Task: estimate the r²SCAN+SOC result for W₃Ta₂V in P4/mmm.
Answer: unit cell volume (Z = 1) 96.24 Å³

Task: estimate the DFT (r2SCAN) result for Al₄CuIr₅ in P4/mmm.
Answer: unit cell volume (Z = 1) 132.9 Å³

Task: estimate the DFT (r2SCAN) result for GaInN₂ in Pna2₁.
Answer: unit cell volume 213.0 Å³ and number of formula units Z 4

Task: estimate the TM result for Pt2CuAl in Pmmm.
Answer: unit cell volume (Z = 1) 54.28 Å³